DFT results

Rh3CuAl4 in Pmmm | r2SCAN | cell volume 105.4 Å³ | number of formula units Z 1 | volume per atom 13.18 Å³
CeAgZnAs2 in P3m1 | r2SCAN+rVV10 | cell volume 110.4 Å³ | number of atoms in the cell 5 | volume per atom 22.08 Å³
KH2SI in Pmma | r2SCAN+rVV10 | cell volume 294.1 Å³ | number of formula units Z 2
ZrCu3S4 in I-42m | vdW-DF3-opt2 | cell volume (Z = 2) 308.0 Å³ | volume per atom 19.25 Å³
Y3Ni2Hg3 in P-62m | MACE-MPA-0 (machine-learned potential) | cell volume (Z = 1) 175.2 Å³
SnSi3 in P21/m | PET-OMat-S (machine-learned potential) | cell volume 379.3 Å³ | number of formula units Z 4
TaNbC2 in P-6 | PET-MAD-S 1.6 (machine-learned potential) | cell volume 147.2 Å³ | number of formula units Z 3 | volume per atom 12.27 Å³
Mg2HfO4 in C2/m | r2SCAN | cell volume (14 atoms) 178.5 Å³
Cd3ZnSe3Te in Pm | MACE-MPA-0 (machine-learned potential) | cell volume (8 atoms) 240.1 Å³
LiMn2Te4 in Fd-3m | PBE | cell volume 1501 Å³ | number of atoms in the cell 56
Ti6CuRhPt4 in I4/mmm | HSE06 | cell volume 357.9 Å³ | number of atoms in the cell 24
TaZr4TiN6 in P4mm | r2SCAN+D3(BJ)-ATM | cell volume 136.3 Å³ | number of formula units Z 1
Cd2TeSe in P-4m2 | PBE | cell volume 132.3 Å³ | number of atoms in the cell 4 | volume per atom 33.07 Å³
InGa2As3 in I-4m2 | r2SCAN | cell volume 295.0 Å³ | number of atoms in the cell 12
Sc2MoC2N in P63/mmc | r2SCAN | cell volume 133.8 Å³ | number of atoms in the cell 12 | volume per atom 11.15 Å³
ZnCdSn2Sb4 in I-4 | GAM | cell volume 583.2 Å³ | number of formula units Z 2 | volume per atom 36.45 Å³